ordered In0.5Al0.5Sb (#122), temperature: 600 K by r2SCAN+rVV10 -> cubic forces at classical thermal displacements percent of harmonic 25, four phonon percent of heat carrying phonons scattering 25, tunnelling percent of conductivity 2
glassy SrTiO3, point defect C_O, average over sites by DFT-r2SCAN (remark: the same calculation in HSE06 failed its lab check; a learned potential made the glass) -> transition level above valence band (+1/-2) 2.61 eV
La2Pd3Zn6 (P-62m), (10-10) surface, 6.6 Å film by PET-OMat-S (machine-learned potential) -> surface energy 0.93 J/m2
Mg2ZnO3 (Cmc21), Ce on Zn's site, in the growth that favours it most by r2SCAN with HSE06 band edges (remark: further charges may be stable) -> formation energy with Fermi level at valence band top (charge +2) -3.28 eV, formation energy with Fermi level at valence band top (charge +1) -1.13 eV